Computed values

With EAM (force field), we obtain for niobium (No. 70) a structural energy difference ΔE relative to the bcc phase of 87.06 meV atom⁻¹.